Computed values

| Compound | Symmetry | Case | Theory | Result |
|---|---|---|---|---|
| SiSe2 | P21/c | Br on Se's site, site 4e at 0.28 0.03 0.62 | r2SCAN+rVV10 with HSE06 band edges | zero-phonon line for electron capture in charge state 0 1.55 eV; Franck–Condon shift for electron capture at charge 0 1.42 eV |
| Cs2Se2S | Cmc21 | - | r2SCAN+rVV10 | energy separation between the two highest valence bands 0.00 eV |